First-principles data

tetragonal Nb2Co3Al (P4/mmm, no. 123)
functional: GGA-PBEsol
unit cell volume: 76.84 Å³
number of formula units Z: 1